We ran r2SCAN+rVV10 on rhombohedral AlNi2Te2 in R-3m and found that its ΔEf is -0.36 eV atom⁻¹.